Q: What does r2SCAN give for Pt8CuAg3Ga4 [Immm]?
A: The volume of the unit cell is 480.6 Å³, the number of atoms in the cell is 32 and the volume per atom is 15.02 Å³.

Task: estimate the HSE06 result for Zn3PdAg [C2/c].
Answer: volume of the unit cell (Z = 4) 302.6 Å³

Task: estimate the PBEsol result for Na2MgSn [P63/mmc].
Answer: volume of the unit cell 217.3 Å³ and number of formula units Z 2

Task: estimate the MACE-MPA-0 (machine-learned potential) result for PtI3 (platinum triiodide) [P321].
Answer: volume of the unit cell (12 atoms) 406.5 Å³

Task: estimate the PET-OMAD-S (machine-learned potential) result for Pd3Al [R-3m].
Answer: volume of the unit cell (hexagonal axes, 12 atoms) 170.8 Å³

Task: estimate the r2SCAN result for monazite-type yttrium orthophosphate.
Answer: volume of the unit cell (Z = 4) 272.4 Å³

Task: estimate the PBE+U result for GaFeO3 [Pm-3m] (remark: doubtful).
Answer: volume of the unit cell (Z = 1) 54.48 Å³

Task: estimate the PBEsol result for B31 nickel monosilicide.
Answer: volume of the unit cell (Z = 4) 94.45 Å³ and volume per atom 11.81 Å³

Q: What does r2SCAN give for Ti2SiN [R-3m]?
A: The volume of the unit cell (hexagonal axes, Z = 3) is 150.1 Å³ and the volume per atom is 12.51 Å³.

Task: estimate the r2SCAN result for AgTlO2 [R-3m].
Answer: volume of the unit cell (hexagonal axes, 12 atoms) 195.8 Å³

Q: What does r2SCAN+rVV10 give for Ag2BiGeO5 [P-1]?
A: The volume of the unit cell is 496.1 Å³ and the number of formula units Z is 4.

Task: estimate the MACE-MPA-0 (machine-learned potential) result for Ag5Zn [Pmmm].
Answer: volume of the unit cell (6 atoms) 105.0 Å³

Q: What does r2SCAN give for AgInRuH6 [P312]?
A: The volume of the unit cell is 90.46 Å³ and the number of atoms in the cell is 9.

Task: estimate the PBE result for YSi2NbO8 [I-4m2].
Answer: volume of the unit cell (24 atoms) 271.5 Å³ and volume per atom 11.31 Å³

Q: What does PBE give for LaCuO3 [R-3c]?
A: The volume of the unit cell (hexagonal axes, 30 atoms) is 354.6 Å³ and the volume per atom is 11.82 Å³.

Q: What does r2SCAN give for stage-1 LiC6?
A: The volume of the unit cell is 59.15 Å³ and the number of formula units Z is 1.

Q: What does r2SCAN give for V2ZnSi3 [C2]?
A: The volume of the unit cell is 1846 Å³ and the number of atoms in the cell is 144.

Task: estimate the r2SCAN result for Ru4Al9In3 [P2/m].
Answer: volume of the unit cell 292.8 Å³ and number of formula units Z 1

Q: What does r2SCAN+rVV10 give for Tl5PaSe5 [C2/m]?
A: The volume of the unit cell (Z = 2) is 702.7 Å³.

Q: What does HSE06 give for Mn4Co3Ni [Fmm2]?
A: The volume of the unit cell is 318.3 Å³ and the number of formula units Z is 4.

Task: estimate the r2SCAN-L result for SrRh2S6 [P-31m].
Answer: volume of the unit cell (Z = 1) 183.6 Å³

Q: What does PBE+D3(BJ) give for TaReS2Se2 [P-6m2]?
A: The volume of the unit cell (6 atoms) is 111.7 Å³.

Task: estimate the r2SCAN result for double perovskite Sr2CaMoO6.
Answer: volume of the unit cell (20 atoms) 275.8 Å³

Q: What does PBEsol give for Ni5AlIn2 [Cmmm]?
A: The volume of the unit cell (Z = 2) is 207.4 Å³ and the volume per atom is 12.96 Å³.

Task: estimate the r2SCAN+rVV10 result for 1T-FeTe2 [P-3m1].
Answer: volume of the unit cell 73.98 Å³ and number of formula units Z 1

Task: estimate the r2SCAN+rVV10 result for RbNaSrBr4 [P21/m].
Answer: volume of the unit cell 496.2 Å³, number of formula units Z 2 and volume per atom 35.44 Å³

Task: estimate the MS-B86bl result for LaYN2 [P4/mmm].
Answer: volume of the unit cell (4 atoms) 67.24 Å³

Task: estimate the r2SCAN+rVV10 result for MgAg4Bi2 [R-3m].
Answer: volume of the unit cell (hexagonal axes, 21 atoms) 451.1 Å³

Q: What does r2SCAN give for Y4Rh4Pb3Si [I4mm]?
A: The volume of the unit cell (Z = 2) is 531.7 Å³.

Q: What does PBE give for HfWN2 [P-6m2]?
A: The volume of the unit cell is 44.44 Å³ and the number of formula units Z is 1.

Task: estimate the optB88-vdW result for Ca2GaSbO6 [P4/mmm].
Answer: volume of the unit cell (10 atoms) 121.3 Å³

Q: What does PBEsol give for Sr2GaTaO6 (strontium gallium tantalate) [I4/m]?
A: The volume of the unit cell (20 atoms) is 244.4 Å³ and the volume per atom is 12.22 Å³.